Simulation summary

r2SCAN meta-GGA predicts that TiCr2Mn3 in No. 123 has a Ti 3d PDOS at E_F (states/eV/Ti atom) of 0.87, a Cr 3d PDOS at E_F (states/eV/Cr atom) of 0.58 and a Mn 3d PDOS at E_F (states/eV/Mn atom) of 0.38. r2SCAN meta-GGA gives Eu3Ga4Ge6 in C2/m a Eu 5d PDOS at E_F (states/eV/Eu atom) of 0.13, a Eu 4f PDOS at E_F (states/eV/Eu atom) of 0.37, a Ga 4s PDOS at E_F (states/eV/Ga atom) of 0.022, a Ga 4p PDOS at E_F (states/eV/Ga atom) of 0.060, a Ge 4s PDOS at E_F (states/eV/Ge atom) of 0.021 and a Ge 4p PDOS at E_F (states/eV/Ge atom) of 0.11.